DFT results

[r²SCAN+rVV10] monoclinic Mn2CrSe6 (manganese chromium selenide) (space group C2/m), (20-1) surface, top layer 3 Se, then Mn2Cr: sphere-integrated magnetisation of the outermost manganese atoms = 3.22 Bohr magnetons, sphere-integrated magnetisation of the outermost chromium atoms = 2.77 Bohr magnetons
[r2SCAN] Fe3Se4 (space group C2/m), (20-1) surface, ending in Se over Se and Fe: sphere-integrated magnetisation of the outermost iron atoms = 3.10 Bohr magnetons
[r²SCAN+rVV10] cubic BaSr2O (barium strontium oxide) (space group Fd-3m), (111) surface, top layer half a plane of Sr, then Ba: sphere-integrated magnetisation of the outermost barium atoms = 0.29 Bohr magnetons
[r2SCAN] orthorhombic iron(II,III) oxide (Fe3O4) (space group Imma), (110) surface, top layer half a plane of Fe, then Fe2O4: sphere-integrated magnetisation of the outermost iron atoms = 3.15 Bohr magnetons
[r2SCAN] tetragonal bilayer strontium ruthenate (101) surface, top layer half a plane of Sr, then O, Sr and O: sphere-integrated magnetisation of the outermost ruthenium atoms = 1.77 Bohr magnetons
[r2SCAN] B2 zirconium cobalt (111) surface, top layer half a plane of Co, then Zr: sphere-integrated magnetisation of the outermost cobalt atoms = 0.84 Bohr magnetons
[r²SCAN+U] orthorhombic cobalt chromate (CoCrO4) (space group Cmcm), (112) surface, top layer O, then O: sphere-integrated magnetisation of the outermost cobalt atoms = 2.50 Bohr magnetons
[r2SCAN] Cu3Au-type NiPt3 (110) surface, top layer half a plane of NiPt, then 2 Pt: sphere-integrated magnetisation of the outermost nickel atoms = 1.13 Bohr magnetons
[r2SCAN] monoclinic CuAs2O6 (100) surface (space group C2/c), top layer O, then O, As and O: sphere-integrated magnetisation of the outermost copper atoms = 0.68 Bohr magnetons
[r²SCAN+U] monoclinic AgNiF5 (silver nickel fluoride) (space group C2/c), (010) surface, top layer half a plane of F, then 3 F: sphere-integrated magnetisation of the outermost nickel atoms = 1.70 Bohr magnetons
[r2SCAN] orthorhombic intermetallic VCr2Ga (100) surface (space group Ama2), top layer half a plane of Cr, then VCrGa, pattern: 2 of 2 that end so: sphere-integrated magnetisation of the outermost chromium atoms = 3.47 Bohr magnetons, sphere-integrated magnetisation of the outermost vanadium atoms = 1.85 Bohr magnetons
[r2SCAN] triclinic Li2CuW2O8 (lithium copper tungsten oxide) (space group P-1), (12-2) surface, top layer O (out of LiO4), then LiO4, CuW2, LiO3 (out of LiO4) and LiO4: sphere-integrated magnetisation of the outermost copper atoms = 0.65 Bohr magnetons
[r2SCAN] triclinic Ti5O9 (titanium oxide) (space group P-1), (001) surface, top layer O, then Ti2O and O: sphere-integrated magnetisation of the outermost titanium atoms = 0.14 Bohr magnetons
[r2SCAN] double perovskite LiSm2OsO6 (001) surface, top layer half a plane of Sm2O2, then 2 O, LiOs, 2 O, Sm2O2 and 2 O (remark: 4f moments left out): sphere-integrated magnetisation of the outermost osmium atoms = 1.28 Bohr magnetons
[r²SCAN+U] triclinic cobalt pyrophosphate (Co2P2O7) (space group P-1), (001) surface, top layer 2 O, then Co: sphere-integrated magnetisation of the outermost cobalt atoms = 2.56 Bohr magnetons
[r2SCAN] orthorhombic intermetallic Fe5Co (010) surface (space group Cmmm), top layer 2 Fe, then FeCo: sphere-integrated magnetisation of the outermost iron atoms = 2.94 Bohr magnetons, sphere-integrated magnetisation of the outermost cobalt atoms = 1.92 Bohr magnetons
[r2SCAN] orthorhombic SrCuO2 (111) surface, top layer O, then Cu: sphere-integrated magnetisation of the outermost copper atoms = 0.27 Bohr magnetons
[r²SCAN+rVV10] orthorhombic cesium europium bromide (CsEuBr3) (space group Pnma), (100) surface, top layer 2 Br, then Cs: sphere-integrated magnetisation of the outermost europium atoms = 6.88 Bohr magnetons
[r²SCAN+rVV10] monoclinic Nb7Se12 (niobium selenide) (space group C2/m), (001) surface, top layer 3 Se, then 3 Nb, 3 Se and Nb: sphere-integrated magnetisation of the outermost niobium atoms = 0.04 Bohr magnetons
[r2SCAN] orthorhombic intermetallic Fe5Ir (010) surface (space group Cmmm), top layer 2 Fe, then FeIr: sphere-integrated magnetisation of the outermost iron atoms = 3.26 Bohr magnetons, sphere-integrated magnetisation of the outermost iridium atoms = 0.81 Bohr magnetons
[r²SCAN+rVV10] tetragonal USbTe (101) surface (space group P4/nmm), top layer Te, then Sb: sphere-integrated magnetisation of the outermost uranium atoms = 2.71 Bohr magnetons
[r²SCAN+U] double perovskite Ba2MnMoO6 (110) surface (space group Fm-3m), top layer 2 O, then Ba2MnMoO2: sphere-integrated magnetisation of the outermost manganese atoms = 3.93 Bohr magnetons
[r2SCAN] YFe2Si2 (space group I4/mmm), (103) surface, ending in Fe over Si: sphere-integrated magnetisation of the outermost iron atoms = 2.55 Bohr magnetons